With PBEsol, we obtain for Th2NAsO (P3m1) (remark: doubtful) an average high-frequency dielectric constant of 10.05 and a mean long-wavelength refractive index of 3.171. Calculations on Li4AuCl3 (Pm-3m, #221) with EV93 yield an average high-frequency dielectric constant of 3.729, a mean long-wavelength refractive index of 1.931 and a Δn (ne − no) of 0.000.